1. CsO2 (space group C2/m): r2SCAN unit cell volume (6 atoms) 141.1 Å³, volume per atom 23.52 Å³
2. TiNiB (space group No. 63): r2SCAN conventional cell volume (Z = 4) 124.7 Å³
3. LaAg2Ga2 (space group No. 139): r2SCAN cell volume 210.6 Å³, number of atoms in the cell 10, volume per atom 21.06 Å³
4. VMn7C2 (space group No. 123): r2SCAN unit cell volume 126.1 Å³, number of atoms in the cell 10
5. Pt2Bi3Te (space group No. 164): r2SCAN+rVV10 volume of the conventional unit cell 316.8 Å³, number of atoms in the cell 12
6. Ir3PtAl4 (space group P4/mmm): r2SCAN conventional cell volume 109.7 Å³, number of formula units Z 1
7. Rb2Ca2H4ClF (space group No. 139): SG4 unit cell volume (Z = 2) 400.1 Å³
8. In3AlAs4 (space group No. 160): PBE+D3(BJ) cell volume V (hexagonal axes) 655.1 Å³, number of formula units Z 3
9. Co (space group No. 225): PBE cell volume 43.58 Å³, number of atoms in the cell 4
10. Pb2SSe (space group No. 12): PW91 conventional cell volume 460.6 Å³, number of formula units Z 4
11. ZnGa2Sb2Te (space group No. 44): r2SCAN conventional cell volume (Z = 2) 346.1 Å³, volume per atom 28.84 Å³
12. GeCrTe3 (space group No. 148): PBE+D3(BJ) unit cell volume (hexagonal axes) 795.0 Å³, number of atoms in the cell 30
13. BiHf4Te3 (space group No. 187): rev-vdW-DF2 unit-cell volume (8 atoms) 190.4 Å³
14. Ru5Mo3 (space group No. 155): PET-OMat-S (machine-learned potential) volume of the unit cell (hexagonal axes) 354.1 Å³, number of formula units Z 3
15. AlInGa4P4As2 (space group Cm): MACE-MPA-0 (machine-learned potential) unit-cell volume 543.1 Å³, number of atoms in the cell 24
16. BaTa2As2O11 (space group No. 166): MS0 conventional cell volume (hexagonal axes, Z = 3) 755.3 Å³
17. Zr4V4SnGe3 (space group No. 107): HSE12s cell volume V 416.3 Å³, number of formula units Z 2
18. TaW2Si6 (space group No. 12): PET-OMat-S (machine-learned potential) volume of the conventional unit cell 252.5 Å³, number of atoms in the cell 18
19. TaNbCSi (space group No. 160): PET-OMat-S (machine-learned potential) unit cell volume (hexagonal axes, 12 atoms) 171.2 Å³
20. TiO2 (space group No. 180): r2SCAN unit cell volume (Z = 3) 178.1 Å³, volume per atom 19.79 Å³
21. Ba2CuSi2O7 (space group No. 113): r2SCAN+D4 cell volume V 363.6 Å³, number of atoms in the cell 24, volume per atom 15.15 Å³
22. V5Al4 (space group No. 139): r2SCAN unit-cell volume 253.8 Å³, number of atoms in the cell 18, volume per atom 14.10 Å³
23. InOCl (space group Pmmn): r2SCAN+rVV10 unit cell volume 116.2 Å³, number of formula units Z 2
24. ZrTaC2 (space group No. 166): rev-vdW-DF2 unit cell volume (hexagonal axes, Z = 3) 142.3 Å³